Simulation summary

Formula  Symmetry  Method  Result
Hf5Ga2Bi  I4/mcm  DFT (r2SCAN)  ω_p 2.83 eV; root-mean-square Fermi velocity 2.78 ×10⁵ m/s; ρ_0 × λ 18.2 ×10⁻¹⁶ Ω m²; lowest plasma frequency ω_p 2.40 eV; largest intraband plasma frequency 3.03 eV; ρλ along the most favorable axis 16.4 ×10⁻¹⁶ Ω m²
Nb₁₅Ru  #221  DFT (r2SCAN)  ω_p 6.78 eV; root-mean-square Fermi velocity 5.11 ×10⁵ m/s; ρ_0 × λ 6.17 ×10⁻¹⁶ Ω m²
Rh₂Sn₂Zn  #127  DFT (r2SCAN)  ω_p 3.87 eV; root-mean-square Fermi velocity 6.41 ×10⁵ m/s; ρ_0 × λ 22.4 ×10⁻¹⁶ Ω m²; lowest plasma frequency ω_p 3.49 eV; largest intraband plasma frequency 4.53 eV; ρλ along the most favorable axis 16.5 ×10⁻¹⁶ Ω m²
GaHfNi₆  #123  DFT (r2SCAN)  ω_p 2.89 eV; root-mean-square Fermi velocity 2.59 ×10⁵ m/s; ρ_0 × λ 19.8 ×10⁻¹⁶ Ω m²; lowest plasma frequency ω_p 2.78 eV; largest intraband plasma frequency 2.94 eV; ρλ along the most favorable axis 19.8 ×10⁻¹⁶ Ω m²
AuGaV  #129  DFT (r2SCAN)  ω_p 3.75 eV; root-mean-square Fermi velocity 3.63 ×10⁵ m/s; ρ_0 × λ 16.4 ×10⁻¹⁶ Ω m²; lowest plasma frequency ω_p 1.38 eV; largest intraband plasma frequency 4.49 eV; ρλ along the most favorable axis 11.7 ×10⁻¹⁶ Ω m²
MgSc₂Si₂  #127  DFT (r2SCAN)  ω_p 2.78 eV; root-mean-square Fermi velocity 4.32 ×10⁵ m/s; ρ_0 × λ 28.3 ×10⁻¹⁶ Ω m²; lowest plasma frequency ω_p 2.41 eV; largest intraband plasma frequency 3.41 eV; ρλ along the most favorable axis 18.3 ×10⁻¹⁶ Ω m²
GaMg₃Pd  #59  DFT (r2SCAN)  ω_p 6.06 eV; root-mean-square Fermi velocity 9.00 ×10⁵ m/s; ρ_0 × λ 12.7 ×10⁻¹⁶ Ω m²; lowest plasma frequency ω_p 5.72 eV; largest intraband plasma frequency 6.52 eV; ρλ along the most favorable axis 11.1 ×10⁻¹⁶ Ω m²
Pt₃Ta₂Zn  #123  DFT (r2SCAN)  ω_p 5.52 eV; root-mean-square Fermi velocity 6.75 ×10⁵ m/s; ρ_0 × λ 11.8 ×10⁻¹⁶ Ω m²; lowest plasma frequency ω_p 5.28 eV; largest intraband plasma frequency 5.64 eV; ρλ along the most favorable axis 11.2 ×10⁻¹⁶ Ω m²